Computed values

| compound | symmetry | method | remark | result |
|---|---|---|---|---|
| TiV2S7 | P21/m, #11 | r²SCAN+rVV10 | the magnetic order is undecided | total moment μ_tot 0.00 μB per formula unit |
| Cu3InO3 | R-3c, #167 | r²SCAN | - | magnetic moment per formula unit 0.00 μB |
| VWB | Pnma, #62 | r²SCAN | - | total magnetic moment per formula unit 0.00 μB |
| TiMn3Au8 | Immm, #71 | PBEsol | doubtful: it relaxed to a cell whose proportions differ from the given one's by over 8%; another spin order may be lower | net magnetic moment 12.24 μB per formula unit |
| SiTe | P-3m1 | r²SCAN+rVV10 | - | total spin moment 0.00 μB per formula unit |
| Cu2ZrSn | P63/mmc | LDA | - | total magnetic moment 0.00 μB/formula unit |
| MnCo2Ni5 | Fmm2, #42 | r²SCAN | - | magnetic moment 10.99 μB per formula unit |
| Fe3Ni2Pd6Si2 | I-43m, #217 | r²SCAN | - | total magnetic moment per formula unit 11.20 μB |
| PbHf2N3 | R-3m, #166 | r²SCAN+rVV10 | - | total spin moment 0.00 μB per formula unit |
| K3Ce2MgS6 | C2/m | r²SCAN+rVV10 | - | magnetic moment 0.00 μB per formula unit |
| Ca2ZrVS6 | P-3m1, #164 | optB86b-vdW | another spin order may be lower | magnetic moment per formula unit 0.54 μB |
| quaternary Heusler MnCoRhSn | - | r²SCAN | - | net magnetic moment 5.17 μB per formula unit |
| Cr3Ta8O24 | Pmm2, #25 | r²SCAN+U | the magnetic order is undecided | magnetic moment per formula unit 2.97 μB |
| K3NaW2O8 | P-3m1, #164 | r²SCAN | - | total spin moment per formula unit 0.00 μB |
| K4Na2Ni2O5 | P42/mnm | r²SCAN | - | total magnetic moment 0.00 μB/formula unit |
| Heusler MnRh2Ge | Fm-3m | LAK | - | total magnetic moment 5.03 μB/formula unit |
| Co4Ti3Ni | Im-3m, #229 | PBEsol | another spin order may be lower | total spin moment 0.89 μB/formula unit |
| Ag4Co | Ibam, #72 | rev-vdW-DF2 | another spin order may be lower | net magnetic moment 1.54 μB/formula unit |
| Mg2NiIrO6 | P21/c, #14 | r²SCAN | - | total spin moment 1.0 μB/formula unit |
| ZrTa2Si6 | C222, #21 | r²SCAN | - | total moment μ_tot 0.00 μB per formula unit |
| BaAl2O3(TeO3) | P212121, #19 | r²SCAN | - | magnetic moment 0.00 μB per formula unit |
| TiNb3 | Fm-3m, #225 | r²SCAN | - | net moment 1.31 μB/formula unit |
| molybdenum dinitride | P63/mmc, #194 | r²SCAN+rVV10 | - | total moment μ_tot 0.00 μB per formula unit |
| MnCu7Bi4 | Amm2 | SCAN | another spin order may be lower | magnetic moment 3.73 μB per formula unit |
| YNbO2(TeO3)2 | Cmce | r²SCAN | - | net moment per formula unit 0.00 μB |
| MnPt7 | Fm-3m, #225 | r²SCAN | - | magnetic moment 0.00 μB/formula unit |
| TlLaP2S6 | P21/c, #14 | HSEsol | - | total magnetic moment 0.00 μB per formula unit |
| dicalcium ferrite | Pmm2, #25 | r²SCAN+U | - | magnetic moment 0.00 μB per formula unit |
| Sc4Hf3Zr2C6N2HF | R3m, #160 | r²SCAN | - | total moment μ_tot 0.00 μB per formula unit |
| BaZnSnS4 | Fdd2, #43 | r²SCAN+rVV10 | - | total magnetic moment 0.00 μB per formula unit |
| Lu2SnBr8 | C2/m, #12 | optB86b-vdW | - | net moment 0.00 μB/formula unit |
| Zr2GaC | P63/mmc | r²SCAN+rVV10 | - | M_tot per f.u. 0.00 Bohr magnetons |